DFT results

M'-YTaO4 [P2/c], neutral Y vacancy, 24-atom cell, from the pure elements
functional: r2SCAN meta-GGA
remark: doubtful: it includes the strain energy of another functional's geometry
formation energy: 15.46 eV

body-centered tetragonal zinc monoxide, neutral native oxygen interstitial, +3% biaxial (001) strain, 32-atom supercell, O-rich conditions
functional: BLYP+D3(BJ)
remark: doubtful: it includes the strain energy of another functional's geometry
formation energy: 0.91 eV

trigonal Al1 In1 N1 Sb1 [P3m1, no. 156], neutral hydrogen in an interstitial position, 36-atom supercell, referenced to the pure elements
functional: PET-OMat-S (machine-learned potential)
formation energy: -0.24 eV

cubic In4 P1 Sb3 [P-43m, no. 215], neutral indium vacancy, 32-atom supercell, referenced to the pure elements
functional: DFT (PBEsol)
remark: doubtful
formation energy: 1.92 eV

monoclinic Ge1 Sn1 [P2$_1$/m, no. 11], neutral germanium vacancy (next to 4 Sn), in the tin-rich limit, using a cell of 24 atoms
functional: DFT (PBE)
formation energy: 1.27 eV

orthorhombic Au1 K1 Na2 O2 [Pnnm, no. 58], neutral potassium vacancy, 24-atom supercell, referenced to the pure elements
functional: PW91
formation energy: 2.82 eV

Ge4SiC [P3m1], neutral Si-on-C antisite, 24-atom cell, from the pure elements
functional: DFT (PBEsol)
remark: doubtful: it includes the strain energy of another functional's geometry
formation energy: -2.31 eV

tetragonal Al1 Ga1 Ti1 [I4$_1$md, no. 109], neutral aluminum vacancy (next to 2 Al, 4 Ga and 6 Ti), 24-atom supercell, referenced to the pure elements
functional: SevenNet-l3i5 (machine-learned potential)
formation energy: 1.79 eV

hexagonal Ge3 Pt4 Si3 [P-6m2, no. 187], neutral germanium vacancy (7-fold site), 30-atom supercell, referenced to the pure elements
functional: DFT (PBE)
formation energy: 0.65 eV

β-trisilicon tetranitride, neutral lithium in an interstitial position, in the silicon-rich limit, using a cell of 28 atoms
functional: DFT-LDA
remark: doubtful: it includes the strain energy of another functional's geometry
formation energy: 1.84 eV

SrHfRu2Si2 [P4mm], neutral Hf vacancy, 24-atom cell, from the pure elements
functional: PET-OMAD-S (machine-learned potential)
formation energy: 1.62 eV

Hg2GeO4 [Fddd], neutral Hg-on-Ge antisite, 28-atom cell, from the pure elements
functional: MACE-MPA-0+D3(BJ) (machine-learned potential)
formation energy: 6.32 eV

rhombohedral Ag1 In2 Li2 [R3m, no. 160], neutral lithium vacancy (8-fold site), 35-atom supercell, referenced to the pure elements
functional: PET-OMAD-S (machine-learned potential)
formation energy: 0.57 eV

trigonal tritin tetranitride [P31c, no. 159], neutral tin vacancy (site 2 of 2), in the nitrogen-rich limit, using a cell of 28 atoms
functional: PET-OMat-S (machine-learned potential)
formation energy: 8.57 eV

tetragonal Ga2 S2 Te1 [I4$_1$md, no. 109], neutral sulfur vacancy, 30-atom supercell, referenced to the pure elements
functional: DFT (PBEsol)
formation energy: 2.11 eV

Ba2HfZrO6 [P4/mmm], neutral Li interstitial, 30-atom cell, from the pure elements
functional: DFT (PBEsol)
formation energy: 1.69 eV

monoclinic Hf5 N6 Zr1 [P2/m, no. 10], neutral nitrogen vacancy (site 4 of 4), 24-atom supercell, referenced to the pure elements
functional: DFT (PBEsol)
formation energy: 3.52 eV

hexagonal Be2 Br1 N2 Y1 [P-6m2, no. 187], neutral yttrium vacancy, 24-atom supercell, referenced to the pure elements
functional: r2SCAN meta-GGA
formation energy: 4.69 eV

orthorhombic Bi1 O2 Sc1 Te1 [Fmm2, no. 42], neutral bismuth on the tellurium site, 25-atom supercell, -2% in-plane biaxial strain, (110)-oriented in the ordered crystal's frame, pure-element reservoirs
functional: rSCAN
remark: doubtful: it includes the strain energy of another functional's geometry
formation energy: 1.96 eV

rhombohedral Al1 Ga1 In2 O6 [R3, no. 146], neutral gallium vacancy, 40-atom supercell, referenced to the pure elements
functional: MACE-MPA-0 (machine-learned potential)
formation energy: 8.25 eV

Ba16Mn16O41 [C2/m], neutral O vacancy, O-rich
functional: r²SCAN+U
formation energy: 1.39 eV

TiTa2NbC4 [R3m], neutral Nb vacancy, 32-atom cell, from the pure elements
functional: DFT (PBE)
formation energy: 5.20 eV

Pb2HfTiO6 [Pmm2], neutral Hf-on-Ti antisite, 40-atom cell, from the pure elements
functional: r2SCAN meta-GGA
formation energy: -0.95 eV

Ruddlesden–Popper Sr$_3$Ir$_2$O$_7$ [Ccce, no. 68], neutral oxygen vacancy (site 1 of 3), 48-atom supercell, referenced to the pure elements
functional: SevenNet-0 (machine-learned potential)
formation energy: 3.57 eV

NiBrI [R3m], neutral I interstitial, 24-atom cell, from the pure elements
functional: rev-vdW-DF2
formation energy: 1.42 eV

trigonal C1 Ge5 Si2 [P3m1, no. 156], neutral carbon on the silicon site (next to 4 Ge), 32-atom supercell, referenced to the pure elements
functional: DFT (PBEsol)
formation energy: 1.78 eV

rock-salt ScN [Fm-3m], neutral N interstitial, 32-atom cell, Sc-rich
functional: DFT (PBE)
formation energy: 7.88 eV

tetragonal N4 Ti1 Zr3 [P4/mmm, no. 123], neutral titanium vacancy, +0.75% biaxial (001) strain, 32-atom supercell, elemental reference states
functional: PET-MAD-S 1.6 (machine-learned potential)
formation energy: 2.26 eV

rhombohedral Se3 Te1 Zn4 [R3m, no. 160], neutral selenium vacancy (site 2 of 3), 32-atom supercell, referenced to the pure elements
functional: r2SCAN meta-GGA
remark: doubtful: it includes the strain energy of another functional's geometry
formation energy: 3.85 eV

tetragonal Cl3 P1 Y2 [P4/mmm, no. 123], neutral phosphorus vacancy, 24-atom supercell, referenced to the pure elements
functional: DFT (PBEsol)
formation energy: 1.71 eV

fcc iridium, neutral iridium vacancy, 27-atom supercell, referenced to the pure elements
functional: GFN1-xTB (tight binding)
formation energy: -0.53 eV
expt.: Ir (Fm-3m): vacancy formation energy = 1.97 eV

CdI2-type platinum(IV) selenide, neutral fluorine in an interstitial position, in the selenium-rich limit, using a cell of 27 atoms
functional: PET-MAD-S 1.6 (machine-learned potential)
remark: doubtful: it includes the strain energy of another functional's geometry
formation energy: 0.04 eV